Computed values

## CaCrO3 (Pm-3m, cubic)
PBEsol results
remark: not the ground state
volume of the conventional unit cell (5 atoms): 51.45 Å³

## Li4Cd3ZnP4 (Pmn21)
r2SCAN results
volume of the conventional unit cell: 427.9 Å³
number of formula units Z: 2
volume per atom: 17.83 Å³

## Ba2HgTe2F2 (P-4m2, tetragonal)
r2SCAN results
volume of the conventional unit cell: 199.1 Å³
number of atoms in the cell: 7

## Nb3TaO8 (C222, orthorhombic)
PET-MAD-S 1.6 (machine-learned potential) results
volume of the conventional unit cell: 286.4 Å³
number of formula units Z: 2

## KTeI3 (P1)
r2SCAN+rVV10 results
volume of the conventional unit cell: 433.2 Å³
number of atoms in the cell: 10

## Rb2AgNbS4 (Fddd, orthorhombic)
r2SCAN results
volume of the conventional unit cell: 1931 Å³
number of atoms in the cell: 64
volume per atom: 30.17 Å³

## Ru3O8 (Cmmm, orthorhombic)
MACE-MPA-0 (machine-learned potential) results
volume of the conventional unit cell (Z = 2): 246.8 Å³

## CoSbO4 (C2/c, monoclinic)
PET-OMat-S (machine-learned potential) results
volume of the conventional unit cell: 322.5 Å³
number of formula units Z: 4

## CmHf16V(CN2)9N18 (P3)
r2SCAN results
volume of the conventional unit cell (63 atoms): 783.7 Å³
volume per atom: 12.44 Å³

## W2Co3Ni3 (R32, rhombohedral)
MACE-MPA-0 (machine-learned potential) results
volume of the conventional unit cell (hexagonal axes, 24 atoms): 289.4 Å³

## MgIn (R-3m, rhombohedral)
LDA results
volume of the conventional unit cell (hexagonal axes, Z = 3): 136.4 Å³

## H2Pb2Se2BrCl (Cm, monoclinic)
rVV10 results
volume of the conventional unit cell (Z = 2): 408.7 Å³